compound, space group, system, functional, lowest optical phonon at the zone centre (negative if imaginary) [cm⁻¹]
Se2V3, I4/mmm, -, rVV10, 63.59
Cs3F4Tl, R3m, under biaxial strain of -1% in the (0001) plane, DFT-r2SCAN, 34.37
2H-silver, -, -, PET-OMat-S (machine-learned potential), 66.63
F6NO2Pt, Cmmm, at 6 GPa, r²SCAN+D3(BJ), -54.76